Computed values

delafossite copper(I) gallium oxide
functional: r2SCAN meta-GGA
specific heat (300 K): 0.470 kJ/(kg K)

distorted infinite-layer CaFeO<sub>2</sub>
functional: r²SCAN+U
specific heat (300 K): 0.655 kJ/(kg K)